Ba3Pt2In9 (space group Immm); DFT-r2SCAN; volume of the unit cell (Z = 2) 772.5 Å³
CaNiVO(PO4)2 (space group Pnma); r2SCAN+U; volume of the unit cell (56 atoms) 663.6 Å³
K<sub>2</sub>MgNiF<sub>6</sub> (space group P4/mmm, tetragonal); PET-OMat-S+D3(BJ) (machine-learned potential); volume of the unit cell (10 atoms) 130.6 Å³
alpha-SnO (space group P4/nmm, tetragonal); HSEsol; volume of the unit cell (Z = 2) 68.16 Å³
LiNiVO<sub>4</sub> (space group Imma, orthorhombic); DFT-HSE06; volume of the unit cell (Z = 4) 274.4 Å³
Hf<sub>4</sub>AlSnN<sub>2</sub> (space group P-6m2, hexagonal); DFT-r2SCAN; volume of the unit cell 128.6 Å³; number of formula units Z 1
Ga2Al2PAs3 (space group Cm); PBE+D3(BJ); volume of the unit cell 360.8 Å³; number of formula units Z 2; volume per atom 22.55 Å³
alpha-SnS; vdW-DF3-opt2; volume of the unit cell 195.3 Å³; number of atoms in the cell 8